## orthorhombic Ni1 Sn8 Sr4 (Pmm2)
r2SCAN meta-GGA results
closest Ni–Sn contact distance: 2.55 Å
minimum Sn–Sn interatomic distance: 2.96 Å
closest Sr–Sn contact distance: 3.35 Å

## tetragonal Nb1 Ru2 Sc1 (P4/mmm)
r2SCAN meta-GGA results
closest Nb–Ru contact distance: 2.75 Å
closest Sc–Ru contact distance: 2.75 Å

## Sc4HfSb5 (Immm)
r2SCAN+rVV10 results
closest Hf–Sb contact distance: 2.90 Å
closest Sc–Sb contact distance: 2.91 Å

## orthorhombic Bi2 In1 Nb1 O7 (Imma)
r2SCAN meta-GGA results
closest Nb–O contact distance: 1.96 Å
closest In–O contact distance: 2.15 Å
closest Bi–O contact distance: 2.27 Å

## rhombohedral Ac1 Rb1 S1 Se1 (R3m)
r2SCAN+rVV10 results
closest Ac–S contact distance: 3.01 Å
closest Ac–Se contact distance: 3.12 Å
closest Rb–Se contact distance: 3.44 Å

## monoclinic Co3 Ga3 Ni2 (Pm)
r2SCAN meta-GGA results
closest Co–Ga contact distance: 2.43 Å
closest Ni–Ga contact distance: 2.45 Å
minimum Co–Co interatomic distance: 2.47 Å

## orthorhombic Au1 Ga1 Ti1 (Immm)
r2SCAN meta-GGA results
minimum Ga–Ga interatomic distance: 2.49 Å
closest Au–Ga contact distance: 2.53 Å
minimum Ti–Ti interatomic distance: 2.86 Å

## C14H15BrClN3O3 (P-1)
r2SCAN+rVV10 results
closest H–O contact distance: 1.04 Å
closest C–H contact distance: 1.08 Å
closest C–O contact distance: 1.22 Å
closest C–N contact distance: 1.31 Å
minimum C–C interatomic distance: 1.35 Å
closest C–Cl contact distance: 1.72 Å

## Au4In3Sb3 (P3m1)
r2SCAN meta-GGA results
closest Au–In contact distance: 2.78 Å
closest Au–Sb contact distance: 2.80 Å

## monoclinic Bi1 Cl5 Li1 Tl1 (C2/c)
r2SCAN+rVV10 results
closest Li–Cl contact distance: 2.33 Å
closest Bi–Cl contact distance: 2.70 Å
closest Tl–Cl contact distance: 3.13 Å

## cubic Mn1 Ru2 Ta1 (Fm-3m)
r2SCAN meta-GGA results
closest Mn–Ru contact distance: 2.68 Å
closest Ta–Ru contact distance: 2.68 Å

## rhombohedral B2 Mn1 O6 Ti1 (R-3)
r2SCAN+U results
closest B–O contact distance: 1.38 Å
closest Ti–O contact distance: 1.97 Å
closest Mn–O contact distance: 2.21 Å

## rhombohedral Ca1 F7 Pu2 (R-3m)
r2SCAN meta-GGA results
closest Ca–F contact distance: 2.28 Å
closest Pu–F contact distance: 2.29 Å

## tetragonal Cu3 Rh1 Sb4 Sr2 (P-4m2)
r2SCAN meta-GGA results
closest Cu–Sb contact distance: 2.58 Å
closest Rh–Sb contact distance: 2.65 Å
closest Sr–Rh contact distance: 3.41 Å

## monoclinic As1 P3 (Cm)
r2SCAN+rVV10 results
minimum P–P interatomic distance: 2.23 Å
closest As–P contact distance: 2.33 Å

## Y2ScIn3Te6 (C2/m)
r2SCAN+rVV10 results
closest Sc–Te contact distance: 2.96 Å
closest Y–Te contact distance: 3.07 Å
closest In–Te contact distance: 3.33 Å

## orthorhombic B2 Pr1 Ru2 (Fddd)
r2SCAN meta-GGA results
closest Ru–B contact distance: 2.08 Å
closest Pr–B contact distance: 2.93 Å

## Ti2CrIr5 (Pbam)
r2SCAN meta-GGA results
closest Cr–Ir contact distance: 2.64 Å
closest Ti–Ir contact distance: 2.66 Å

## triclinic C22H12S2 (P1)
r2SCAN+rVV10 results
closest C–H contact distance: 1.08 Å
minimum C–C interatomic distance: 1.37 Å
closest C–S contact distance: 1.73 Å

## orthorhombic Co2 Ga1 Ge1 Mn2 (Pmc2_1)
r2SCAN meta-GGA results
closest Co–Ge contact distance: 2.33 Å
closest Co–Ga contact distance: 2.39 Å
closest Mn–Co contact distance: 2.52 Å

## triclinic C13H10INO4 (P-1)
r2SCAN+rVV10 results
closest C–H contact distance: 1.08 Å
closest C–O contact distance: 1.20 Å
closest C–N contact distance: 1.29 Å
minimum C–C interatomic distance: 1.35 Å
closest C–I contact distance: 2.09 Å

## monoclinic Cu1 Fe2 Pd8 (C2/m)
r2SCAN meta-GGA results
closest Fe–Pd contact distance: 2.59 Å
closest Pd–Cu contact distance: 2.63 Å

## Sr2Bi2Se5 (P-3m1)
r2SCAN+rVV10 results
closest Bi–Se contact distance: 2.87 Å
closest Sr–Se contact distance: 3.08 Å

## CoIr3 (Pm-3m)
r2SCAN meta-GGA results
closest Co–Ir contact distance: 2.68 Å

## triclinic (C6H8N2)(C6Br2F4) (P-1)
r2SCAN+rVV10 results
closest C–H contact distance: 1.08 Å
closest C–F contact distance: 1.33 Å
closest C–N contact distance: 1.33 Å
minimum C–C interatomic distance: 1.39 Å
closest C–Br contact distance: 1.88 Å

## monoclinic Nb4 O15 Sr3 Ti1 (Pc)
r2SCAN meta-GGA results
closest Nb–O contact distance: 1.84 Å
closest Ti–O contact distance: 1.85 Å
closest Sr–O contact distance: 2.57 Å

## monoclinic Au1 Ba8 Pd1 Pt2 (P2/m)
r2SCAN meta-GGA results
closest Ba–Pt contact distance: 3.15 Å
closest Ba–Pd contact distance: 3.18 Å
closest Ba–Au contact distance: 3.27 Å

## orthorhombic Cu4 Sc3 Si2 Sn2 (Immm)
r2SCAN meta-GGA results
closest Cu–Si contact distance: 2.44 Å
closest Cu–Sn contact distance: 2.62 Å
closest Sc–Cu contact distance: 2.78 Å
closest Sc–Sn contact distance: 2.83 Å

## Zr11Co4In9 (Cmmm)
r2SCAN meta-GGA results
closest Zr–Co contact distance: 2.66 Å
closest Co–In contact distance: 2.88 Å
minimum In–In interatomic distance: 2.92 Å
closest Zr–In contact distance: 2.99 Å
minimum Zr–Zr interatomic distance: 3.14 Å

## orthorhombic Hf6 Nb1 Rh5 (Immm)
r2SCAN meta-GGA results
closest Hf–Rh contact distance: 2.79 Å
closest Hf–Nb contact distance: 2.83 Å

## Ba4LaNb3O12 (Fmm2)
r2SCAN meta-GGA results
closest Nb–O contact distance: 1.92 Å
closest La–O contact distance: 2.30 Å
closest Ba–O contact distance: 2.76 Å

## BaCaZnSe3 (Cmcm)
r2SCAN+rVV10 results
closest Zn–Se contact distance: 2.43 Å
closest Ca–Se contact distance: 2.89 Å
closest Ba–Se contact distance: 3.29 Å